When magnesium metagermanate (MgGeO$_3$) (Pmma, No. 51) is calculated with r2SCAN, the volume of the conventional unit cell (10 atoms) is 114.5 Å³ and the volume per atom is 11.45 Å³.
When Sn$_2$PdCo (P-3m1, No. 164) is calculated with HSE06, the volume of the conventional unit cell (4 atoms) is 72.53 Å³.
When TlHSiF$_6$ (P1, No. 1) is calculated with PBEsol (remark: doubtful), the volume of the conventional unit cell is 147.5 Å³ and the number of formula units Z is 1.
When Co$_4$Fe$_3$ (R3, No. 146) is calculated with r2SCAN, the volume of the conventional unit cell (hexagonal axes, Z = 3) is 236.7 Å³ and the volume per atom is 11.27 Å³.